DFT (r2SCAN) predicts that Ba2AuIn3 (#8) (-1.5% biaxial strain in the (001) plane) has a lowest zone-center optical phonon frequency (negative if imaginary) of 33.98 1/cm.
PET-OMat-S+D3(BJ) (machine-learned potential) predicts that P2S3 (#14) (on the lattice of As2S3) has a lowest zone-center optical phonon frequency (negative if imaginary) of 28.89 1/cm.
DFT (r2SCAN) predicts that SrGaB2O6 (#148) (+0.5% biaxial strain in the (0001) plane) has a lowest zone-center optical phonon frequency (negative if imaginary) of 126.0 1/cm.
MACE-MPA-0 (machine-learned potential) predicts that PdNiF6 (#148) (+1.5% shear strain between [0001] and [11-20]) has a lowest zone-center optical phonon frequency (negative if imaginary) of 121.0 1/cm.
r2SCAN+D3(BJ) gives Na2SnO3 (#15) a lowest zone-center optical phonon frequency (negative if imaginary) of 114.9 1/cm, a direction-averaged optical dielectric constant of 2.898 and an orientationally averaged refractive index in the long-wavelength limit of 1.702.
DFT-PBEsol gives SrAgSn3 (#107) a lowest zone-center optical phonon frequency (negative if imaginary) of 42.87 1/cm.
DFT (r2SCAN) predicts that KRb2VO4 (#121) (at 2.5 GPa) has a lowest zone-center optical phonon frequency (negative if imaginary) of 23.72 1/cm, a direction-averaged optical dielectric constant of 2.718, an orientationally averaged refractive index in the long-wavelength limit of 1.649 and a linear birefringence (e-ray index minus o-ray index) of -0.015.
PET-OMAD-S (machine-learned potential) gives TiIrRhGa (#119) a lowest zone-center optical phonon frequency (negative if imaginary) of 132.5 1/cm.
DFT (r2SCAN) gives YAlF6 (#225) a lowest zone-center optical phonon frequency (negative if imaginary) of -25.45 1/cm.
MACE-MPA-0 (machine-learned potential) predicts that Cd3ZnSe3Te (Cm) has a lowest zone-center optical phonon frequency (negative if imaginary) of 32.89 1/cm.
PET-OMat-S (machine-learned potential) gives BaMn2SbAs (#107) (remark: not the ground state) a lowest zone-center optical phonon frequency (negative if imaginary) of 87.10 1/cm.
DFT (r2SCAN) predicts that MgSnSeO6 (P312) has a lowest zone-center optical phonon frequency (negative if imaginary) of 121.6 1/cm, a direction-averaged optical dielectric constant of 3.598, an orientationally averaged refractive index in the long-wavelength limit of 1.897 and a linear birefringence (e-ray index minus o-ray index) of -0.197.
PET-OMat-S (machine-learned potential) predicts that CdPt2In (#25) has a lowest zone-center optical phonon frequency (negative if imaginary) of 26.02 1/cm.
DFT (LDA) gives KVCl6 (#148) a lowest zone-center optical phonon frequency (negative if imaginary) of 70.14 1/cm.
rVV10 predicts that MoTe2 (#187) has a lowest zone-center optical phonon frequency (negative if imaginary) of 108.2 1/cm.
DFT-PBEsol gives Ba2Ca2SiGeSe8 (#6) (on the lattice of Ba2Ca2SiGeS8) a lowest zone-center optical phonon frequency (negative if imaginary) of -45.07 1/cm.